trigonal WTaSe3Te in P3m1, #156, +3% (0001) biaxial strain by rev-vdW-DF2 → calculated E_gap 0.00 eV